Computed values

- Hf2ZrGeO8 (Cmmm): M06-SX theoretical smallest direct gap 4.692 eV
- MoSeS (molybdenum sulfide selenide) (P6̄m2), at 600 kelvin: r2SCAN+rVV10 frequency below which heat is carried in 100 nm grains (50%) 105 cm-1, frequency below which heat is carried in 100 nm grains (90%) 166 cm-1
- K₃Fe(SO₄)₃ (R3̄): r2SCAN+U field gradient Vzz (K) 1.78 ×10²¹ V/m², field gradient's asymmetry (K) 0.20, quadrupole coupling size (K) 2.59 MHz, highest NQR line (K) 1.31 MHz, field gradient Vzz (S) -2.91 ×10²¹ V/m², field gradient's asymmetry (S) 0.94
- Ca3ZnGe3 (C2/m): r²SCAN states at the Fermi level per eV per atom of its element (Ca 3d) 0.23, states at the Fermi level per eV per atom of its element (Zn 3d) 0.005, states at the Fermi level per eV per atom of its element (Ge 4s) 0.023, states at the Fermi level per eV per atom of its element (Ge 4p) 0.14
- cubic yttria (Ia3̄), Auᵢ center, in the growth environment that most promotes this defect: r2SCAN with HSE06 band edges (remark: further charges may be stable) formation energy with Fermi level in mid gap 4.68 eV
- Sn₄As₃Se (Cmmm): r2SCAN+rVV10 mean interband ε2 from 800 to 2500 nm 30
- LaSc2Zr (Pmmm): r²SCAN states at the Fermi level 1.05 per eV per atom
- In4PAs2Sb (P-4m2): r2SCAN+D4 volume 29.0 Å³/atom
- CsCl-type thallium(I) chloride: HSEsol bulk modulus 29 GPa; vs experiment: bulk modulus 23.6 GPa
- GeSiON2 (P21), at 600 K: r²SCAN lattice thermal conductivity (a) 18 W/(m K), lattice thermal conductivity (b) 23 W/(m K), lattice thermal conductivity (c) 17 W/(m K)
- Gd₄HfN₅ (R3̄m): r²SCAN bulk modulus 180 GPa
- CeHf₇O₁₆ (P1): r²SCAN (remark: signs depend on the cell's orientation) ions' part of the Pockels coefficient (r32) -4.45 pm/V, ions' part of the Pockels coefficient (r31) -3.73 pm/V, ions' part of the Pockels coefficient (r61) 2.68 pm/V, ions' part of the Pockels coefficient (r12) 2.29 pm/V, ions' part of the Pockels coefficient (r62) 2.11 pm/V, ions' part of the Pockels coefficient (r43) -0.82 pm/V
- cinnabar mercuric telluride: r2SCAN+rVV10 bulk modulus 27 GPa; vs experiment: HgTe (zincblende, F-43m): bulk modulus 44 GPa
- YCoP (P6₃/mmc): r²SCAN electrons per atom (filled shells, Y 4d) 2.2, band centre from the Fermi level (filled shells, Y 4d) -2.52 eV, electrons per atom (filled shells, Co 3d) 8.0, band centre from the Fermi level (filled shells, Co 3d) -1.66 eV, electrons per atom (filled shells, P 3p) 3.8, band centre from the Fermi level (filled shells, P 3p) -4.05 eV
- K4SrBr6 (R-3c): r2SCAN+rVV10 shifted to the HSE06 gap onset of direct absorption at 1 per μm 5.55 eV, theoretical onset above band gap 0.08 eV, onset of direct absorption at 10 per μm 6.35 eV, direct absorption at 589 nm 0.00 per μm, efficiency of an ideal solar cell 0.5 μm thick by direct absorption 0.0 %
- Suzuki-type Na₆CdCl₈, O_{Cl} center, 24e site (0.24, 0, 0): r2SCAN with HSE06 band edges transition level above valence band (+2/+1) 0.07 eV, transition level below conduction band (+2/+1) 5.52 eV, transition level above valence band (+1/0) 1.69 eV, transition level below conduction band (+1/0) 3.91 eV, transition level above valence band (0/-1) 2.62 eV, transition level below conduction band (0/-1) 2.97 eV